First-principles data

When LiCa$_2$NpO$_6$ in R3 is calculated with r2SCAN shifted to the HSE06 gap+SOC, the n$_o$(589 nm) is 2.09 and the RI at 589 nm (along c) is 2.05.

When CsCeCo$_2$Br$_8$ in R-3 is calculated with r2SCAN+U+rVV10 shifted to the HSE06 gap, the n$_o$(589 nm) is 1.78 and the RI at 589 nm (along c) is 1.80.

When K$_2$SiP$_2$ in Ibam is calculated with r2SCAN+rVV10 shifted to the HSE06 gap, the RI at 589 nm (along a) is 2.35, the RI at 589 nm (along b) is 2.42 and the RI at 589 nm (along c) is 2.76.

We ran r2SCAN+U+rVV10 shifted to the HSE06 gap on (NH$_4$)$_2$VF$_5$ in Pnma and found that its RI at 589 nm (along a) is 1.50, its RI at 589 nm (along b) is 1.48 and its RI at 589 nm (along c) is 1.51.